DFT results

| formula | space group | functional | result |
|---|---|---|---|
| rhombohedral perovskite cesium germanium chloride | - | HSEsol | conventional cell volume (hexagonal axes, 15 atoms) 467.4 Å³ |
| BaMnSb2 | I4/mmm | DFT (PBEsol) | conventional cell volume (16 atoms) 460.0 Å³ |
| C6H10N6O4 | P-1, No. 2 | r2SCAN+rVV10 | conventional cell volume 440.4 Å³; number of formula units Z 2; volume per atom 8.470 Å³ |
| hexagonal close-packed manganese | - | DFT (PBEsol) | conventional cell volume 20.63 Å³; number of atoms in the cell 2; volume per atom 10.31 Å³ |
| PtCu | P-6m2, No. 187 | EAM (force field) | conventional cell volume (2 atoms) 25.34 Å³ |
| MnAlSn | I4mm, No. 107 | DFT (PBEsol) | conventional cell volume 90.43 Å³; number of atoms in the cell 6 |
| KMgCuSe2 | P2/c, No. 13 | DFT (PBEsol) | conventional cell volume (10 atoms) 254.9 Å³ |
| InN | P-6m2 | TPSS | conventional cell volume 26.68 Å³; number of formula units Z 1; volume per atom 13.34 Å³ |